FeB-type titanium monosilicide, [001], [100] shear strain component = +3.6% / r²SCAN / calculated energy gap: 0.00 eV [experiment: unstrained TiSi (Pnma): band gap = 0 eV (metallic, no gap)]
Gd1 Ni9 Y2 in R3̄m / r²SCAN / calculated energy gap: 0.00 eV